Simulation summary

At the DFT-r2SCAN level, Zn₂Cu₁₅Sr₂ [R-3m] shows a reflectance at 450 nm of 59 %, a reflectance at 550 nm of 63 %, a reflectance at 633 nm of 74 % and a reflectance at 650 nm of 76 %.
According to r²SCAN shifted to the HSE06 gap, Rb3BaPu2O9 [Cm] has a calculated onset–gap separation (E_onset − E_gap) of 0.04 eV, a direct optical absorption onset E_onset at 10 μm⁻¹ of 3.70 eV, a direct-transition absorption coefficient α(589 nm) of 0.00 per μm and an ideal solar cell efficiency η (thickness L = 0.5 μm, direct absorption) of 10.9 %.